Simulation summary

According to r2SCAN, CsCuHfS3 [Cmcm] has an energy above hull (E_hull) of 0.0 meV per atom, an energy of cohesion of 4.79 eV per atom, a crystallographic density D_x of 5.48 g cm⁻³ and a formation energy with SOC of -1.486 eV per atom.
According to r2SCAN+U, Ba2Cu2RhF12 [P-1, triclinic] has an energy above hull (E_hull) of 6 meV per atom and a crystallographic density D_x of 5.27 g cm⁻³.
At the r2SCAN level, NaSrBO3 [P21/c, monoclinic] shows an energy above hull (E_hull) of 0.0 meV per atom, an energy of cohesion of 5.69 eV per atom and a crystallographic density D_x of 3.86 g cm⁻³. In experiments on it, the density is 3.824 g/cm³ (X-ray density, powder X-ray diffraction).
According to r2SCAN+rVV10, C7H12O10SZn [Cc, monoclinic] has an energy above hull (E_hull) of 108 meV per atom, an energy of cohesion of 4.56 eV per atom and a crystallographic density D_x of 2.02 g cm⁻³.
At the r2SCAN+rVV10 level, C13H11Cl2N3O3 [P21, monoclinic] shows an energy above hull (E_hull) of 311 meV per atom, an energy of cohesion of 4.95 eV per atom and a crystallographic density D_x of 1.68 g cm⁻³.
At the r2SCAN+rVV10 level, C4H6HgN8 [I41/a, tetragonal] shows an energy above hull (E_hull) of 317 meV per atom, an energy of cohesion of 4.29 eV per atom, a crystallographic density D_x of 3.00 g cm⁻³ and a formation energy with SOC of 0.130 eV per atom.
According to r2SCAN, Sr2AgFe2N3 [C2/c, monoclinic] has an energy above hull (E_hull) of 18 meV per atom, an energy of cohesion of 4.32 eV per atom and a crystallographic density D_x of 5.64 g cm⁻³.
At the r2SCAN+rVV10 level, Sr6Sb3P [P21/c] shows an energy above hull (E_hull) of 54 meV per atom, an energy of cohesion of 3.57 eV per atom, a crystallographic density D_x of 3.97 g cm⁻³ and a formation energy with SOC of -1.214 eV per atom.
At the r2SCAN+rVV10 level, HgAl2GeI8 [C2/m, monoclinic] shows an energy above hull (E_hull) of 91 meV per atom, an energy of cohesion of 2.50 eV per atom, a crystallographic density D_x of 4.52 g cm⁻³ and a formation energy with SOC of -0.481 eV per atom.
According to r2SCAN, Ba7Sc7F34 [C2/m, monoclinic] has an energy above hull (E_hull) of 40 meV per atom, an energy of cohesion of 5.71 eV per atom and a crystallographic density D_x of 4.12 g cm⁻³.
According to r2SCAN, CaNb2O6 [Pbcn] has an energy above hull (E_hull) of 0.0 meV per atom, an energy of cohesion of 6.68 eV per atom and a crystallographic density D_x of 4.72 g cm⁻³. When it is measured, the density is 4.72 g/cm³.
According to r2SCAN+rVV10, TlPaOBr4 [C2/m, monoclinic] has an energy above hull (E_hull) of 0.0 meV per atom, an energy of cohesion of 4.49 eV per atom, a crystallographic density D_x of 6.05 g cm⁻³ and a formation energy with SOC of -1.903 eV per atom.
At the r2SCAN+rVV10 level, K3ScBr6 [P21/c, monoclinic] shows an energy above hull (E_hull) of 12 meV per atom, an energy of cohesion of 3.58 eV per atom and a crystallographic density D_x of 3.23 g cm⁻³.
According to r2SCAN+U, LiRaFeF6 [P312, trigonal] has an energy above hull (E_hull) of 26 meV per atom, a crystallographic density D_x of 4.83 g cm⁻³ and a formation energy with SOC of -3.273 eV per atom.
At the r2SCAN level, PbAsO2Cl [P212121, orthorhombic] shows an energy above hull (E_hull) of 0.0 meV per atom, an energy of cohesion of 3.91 eV per atom, a crystallographic density D_x of 5.80 g cm⁻³ and a formation energy with SOC of -1.307 eV per atom.
According to r2SCAN, Zn2InGaO5 [P63/mmc, hexagonal] has an energy above hull (E_hull) of 16 meV per atom, an energy of cohesion of 4.31 eV per atom and a crystallographic density D_x of 6.22 g cm⁻³.